- Cu$_2$In$_2$S$_2$SeTe [P1]: HSE06 hybrid DFT conventional cell volume 391.2 Å³, number of formula units Z 2, volume per atom 24.45 Å³
- C$_2$MoTa [P$\bar{6}$m2]: PET-MAD-S 1.6 (machine-learned potential) conventional cell volume (Z = 1) 43.91 Å³
- Mg3CdTe4 [P-43m]: r2SCAN-L conventional cell volume 270.5 Å³, number of atoms in the cell 8, volume per atom 33.81 Å³
- Al$_3$AsNP [P3m1]: WC conventional cell volume (Z = 1) 105.6 Å³